IGZO (R3m, No. 160), uniaxial strain ε = +0.75% along [1$\bar{1}$00] | r2SCAN meta-GGA | strain energy E$_{s}$ 0.340 meV per atom | applied uniaxial stress (σ > 0 for tension) 1.247 GPa